DFT results

compound, symmetry, case, functional, remark, result
K2LaBiTe4, P2/m, -, r²SCAN+rVV10 shifted to the HSE06 gap, -, calculated onset above band gap 0.24 eV; onset of direct absorption at 10 per μm 2.64 eV; direct absorption at 589 nm 0.00 per μm; efficiency of an ideal solar cell 0.5 μm thick by direct absorption 13.8 %
Fm-3m CaTe(100) on P21/m TiS3(001), -, -, r²SCAN+rVV10 with HSE06 band edges, -, valence offset (film less substrate) 1.02 eV; conduction offset (film less substrate) 1.96 eV
monoclinic ScZn2Si2, C2/m, -, r2SCAN, -, wavelength (dip in reflectance) 460 nm; reflectance (dip in reflectance) 50 %
MoNiRh2, Pmmn, -, r2SCAN, -, states at the Fermi level 0.71 per eV per atom
tausonite (STO), -, "Rh atom occupying a Sr lattice site, 1 out of 8", N12, doubtful: it includes the strain energy of another functional's geometry, substitution energy 9.36 eV
orthorhombic Pd3Cu3Au2, Pmmm, -, r2SCAN, -, volume 14.4 Å³/atom
tetragonal CaAuZn2Si, I4mm, -, HISS, -, lowest optical phonon at the zone centre (negative if imaginary) 92.82 cm⁻¹
tetragonal CaSnTe2, P4/mmm, -4.5% (001) biaxial strain, r2SCAN, -, lattice constant a 4.316 Å; lattice constant c 6.446 Å; density 5.726 g/cm³; mean distance to the nearest neighbour 3.052 Å; shortest distance from Ca to its first shell of neighbours 3.052 Å; longest distance from Ca to its first shell of neighbours 3.223 Å
monoclinic Rb2Bi2US6, C2/m, -, r²SCAN+rVV10, -, "sizes of spin moments (with spin-orbit coupling, U) 1.77 μB"
tetragonal Y6In3O2, I4/mmm, -, r2SCAN, -, volume 24.6 Å³/atom
Zn6Al, P4/nbm, -, r2SCAN, -, reflectance (450 nm) 90 %; reflectance (550 nm) 89 %; reflectance (633 nm) 88 %; reflectance (650 nm) 88 %
2H delafossite cuprous aluminate, -, Si atom occupying an Al lattice site, r²SCAN with HSE06 band edges, -, transition level above valence band (+1/0) 3.37 eV; transition level below conduction band (+1/0) 0.12 eV
tetragonal CrPd3, I4/mmm, -2.4% (001) biaxial strain, PBEsol, -, net moment 0.64 μB/atom
Ce2NSBr2, Pmc21, -, r²SCAN+rVV10, -, mean Bader basin volume (Ce) 18.7 Å³; mean Bader basin volume (N) 14.3 Å³; mean Bader basin volume (S) 25.0 Å³; mean Bader basin volume (Br) 37.6 Å³
NiRu2Ga3, Cmmm, "(110) surface, ending in Ga over Ru", r2SCAN, -, work function 4.42 eV
orthorhombic Sr5NbN5, Pbcm, 600 K, r2SCAN, -, lattice thermal conductivity 1.5 W/(m K); isotopically pure lattice thermal conductivity 1.6 W/(m K); lattice thermal conductivity in 100 nm grains 1.4 W/(m K); lattice thermal diffusivity 0.75 mm²/s; isochoric heat capacity 2.07 MJ/(m³ K); heat capacity weighted anharmonic linewidth percent of frequency 5.8